DFT results

r2SCAN+U run on CuCr3O8 (copper chromium oxide) (C2/m) finished: unit-cell volume (24 atoms) = 281.5 Å³
SevenNet-0 (machine-learned potential) run on rock-salt RbI finished: volume of the unit cell = 419.2 Å³, number of formula units Z = 4
DFT-LDA run on Ni6In2Sn3Sb (nickel indium tin antimonide) (Pmm2) finished: unit-cell volume (Z = 1) = 196.1 Å³, volume per atom = 16.34 Å³
r2SCAN+rVV10 run on C16H10F10KNO (P-1) finished: volume of the conventional unit cell (78 atoms) = 840.1 Å³